According to r²SCAN+U, Bi$_{2}$NpO$_{6}$ (Pnnm, #58) has an energy above hull of 65 meV/atom and a density of 8.16 g/cm³. According to r2SCAN meta-GGA, CuGeO3 (Pbam) has an energy above hull of 33 meV/atom, a cohesive energy of 4.63 eV/atom and a density of 5.08 g/cm³. When CuGeO3 (Pmma) is measured, the density is 5.1 g/cm³ (300 K). According to r²SCAN+rVV10, LiTlAgCl3 (P21/m, #11) has an energy above hull of 53 meV/atom, a cohesive energy of 3.14 eV/atom, a density of 5.01 g/cm³ and a formation energy with spin-orbit coupling of -1.257 eV/atom. According to r²SCAN+rVV10, RbK3Cu2As2 (Pm) has an energy above hull of 4 meV/atom, a cohesive energy of 2.68 eV/atom and a density of 3.57 g/cm³.